First-principles data

Compound & Symmetry & Method & Result \\
\hline
Y$_3$Mg$_2$ & R$\bar{3}$c, rhombohedral & r²SCAN & E$_{hull}$ 97 meV atom⁻¹; cohesive energy (E$_{coh}$) 3.15 eV atom⁻¹; density of states at the Fermi level 1.00 per eV per atom; γ$_{bare}$ 11.75 mJ/(mol K²); ρ 3.58 g cm⁻³ \\
CoIr$_2$ & Pnma, orthorhombic & r²SCAN & E$_{hull}$ 53 meV atom⁻¹; cohesive energy (E$_{coh}$) 6.27 eV atom⁻¹; density of states at the Fermi level 1.01 per eV per atom; γ$_{bare}$ 7.11 mJ/(mol K²); ρ 18.53 g cm⁻³; DFT+SOC formation energy 0.042 eV atom⁻¹ \\